Computed values

## beta-K2SO4-type barium orthosilicate, based on the r2SCAN crystal structure
G0W0 and the Bethe-Salpeter equation, for the lowest exciton, which may be dark or indirect results
calculated optical gap: 6.86 eV

## zinc-blende CuCl (F-43m), on the r2SCAN structure
r2SCAN with independent particles and HSE06's gap, where absorption reaches 1 per μm results
calculated optical gap: 2.42 eV
experiment: band gap 3.4 eV (sphalerite, 4.2 K, direct)